Computed values

crystal	symmetry	system	functional	remark	result	measured
YAl7N8	P3m1, No. 156	-	r2SCAN meta-GGA	-	bulk modulus B_0 190 GPa	-
shirokshinite (KNaMg2Si4O10F2)	-	-	HSEsol	-	calculated min. direct gap 7.171 eV	-
titanium disulfide (TiS2)	-	Ta_Ti center in a sheet, Ta doping level: 25%	r2SCAN meta-GGA	-	work function φ 5.54 eV	-
MgCdZnS3	Cm, No. 8	-	HSE06 hybrid DFT	-	atomic volume 22.6 Å^3/atom	-
Eu2ClF3	P-4m2, No. 115	-	r2SCAN meta-GGA	-	magnetic moment per atom 2.33 μB/atom	-
Na3Pb2PaSe6	C2/m, No. 12	-	r2SCAN + SOC	-	spin-splitting energy ΔE (VB) 0.00 meV; linear spin-splitting coefficient for holes 0.00 eV Å; conduction-band spin splitting 0.00 meV; CB spin-splitting coefficient α 0.00 eV Å	-
Al2CrF9	P-3m1, No. 164	-	r2SCAN+U	without LO-TO splitting	highest-frequency Γ mode without LO–TO splitting 757 cm⁻¹	-
La2CoNiSn4	Amm2, No. 38	-	r2SCAN meta-GGA	-	unsigned on-site spin magnetic moment (Co, w/ SOC) 1.39 μB	-
As2Se3	P21/m	-	r2SCAN+rVV10	-	Pugh's ductility index (B/G) 1.49; longitudinal elastic wave velocity (v_l) 3.21 km s⁻¹; speed of sound (transverse waves) 1.91 km s⁻¹; mean sound velocity v_m 2.11 km s⁻¹; Debye temperature T_D 219 K; minimum phonon thermal conductivity 0.47 W m-1 K-1	As2Se3 (amorphous): longitudinal speed of sound 2.23 km/s (290 K), transverse speed of sound 1.29 km/s (290 K), Debye temperature 350 K (calorimetric, glass, from Cp-T curves up to Tg, ±50 K, heat capacity curves)
BaBi6O4(PO4)4	P-1	-	HSE06 hybrid DFT	-	calculated minimum vertical gap between the valence and conduction bands 5.01 eV; calculated E_g (with SOC) 4.36 eV; calculated smallest direct gap including spin–orbit coupling (SOC) 4.45 eV	-
ZnTaWN3	R3m, No. 160	-	r2SCAN+rVV10	-	heat of formation -0.72 eV per atom	-
Ca5Cu2	C2/c	-	r2SCAN meta-GGA	-	atomic volume 31.2 Å^3/atom	-
Mg2Si5N8	Cc, No. 9	300 K	r2SCAN meta-GGA	-	lattice thermal conductivity (κ_l) along [100] 9.9 W m-1 K-1; κ_L,b 6.7 W m-1 K-1; lattice thermal conductivity along the c axis 12 W m-1 K-1	-
HfSnO4	Cmmm, No. 65	-	r2SCAN meta-GGA	-	lowest optical phonon frequency at Γ (imaginary shown as negative) 122.9 cm⁻¹; mean κ_lat (T = 300 K) 34.27 W m-1 K-1; directionally averaged lattice thermal conductivity at 300 K without isotope scattering 34.95 W m-1 K-1	-
Co2BeZn	P-6m2, No. 187	-	r2SCAN meta-GGA	the magnetic order is undecided	magnetic moment per atom 0.00 μB/atom	-
orthorhombic YF3	Pnma	F vacancy, site 8d at 0.17 0.56 0.88	r2SCAN with HSE06 band edges	further charges may be stable	zero-phonon line for hole capture in charge state 0 7.29 eV; relaxation energy E_rel (hole capture, initial charge 0) 1.80 eV; average phonon energy ⟨ħω⟩ for hole trapping at a defect of charge 0 42 meV; S (Huang–Rhys, lower bound) for h⁺ capture at q = 0 42.5; classical activation barrier to radiationless hole capture at a centre of charge 0 4.19 eV; peak emission energy E_em for hole capture at charge 0 (if radiative) 5.49 eV	-